Calculated properties

Sc3Se3S (I4132); DFT (r2SCAN); transport spin polarisation Pt (negative for minority spin): 0.00 %; minimum plasma energy ħω_p over all directions: 2.70 eV; largest principal plasma frequency: 2.70 eV; bulk resistivity times mean free path, ρ0λ: 27.0 10⁻¹⁶ Ω m²; resistivity × electron MFP, best axis: 27.0 10⁻¹⁶ Ω m²; worst-axis ρλ product: 27.0 10⁻¹⁶ Ω m²
B2 PdAl (Pm-3m); DFT (r2SCAN); transport spin polarisation Pt (negative for minority spin): 0.00 %; minimum plasma energy ħω_p over all directions: 8.32 eV; largest principal plasma frequency: 8.32 eV; bulk resistivity times mean free path, ρ0λ: 8.1 10⁻¹⁶ Ω m²; resistivity × electron MFP, best axis: 8.1 10⁻¹⁶ Ω m²; worst-axis ρλ product: 8.1 10⁻¹⁶ Ω m²
ZrCuGe (Pnma); DFT (r2SCAN); transport spin polarisation Pt (negative for minority spin): 0.00 %; minimum plasma energy ħω_p over all directions: 2.70 eV; largest principal plasma frequency: 3.77 eV; bulk resistivity times mean free path, ρ0λ: 20.1 10⁻¹⁶ Ω m²; resistivity × electron MFP, best axis: 14.2 10⁻¹⁶ Ω m²; worst-axis ρλ product: 25.6 10⁻¹⁶ Ω m²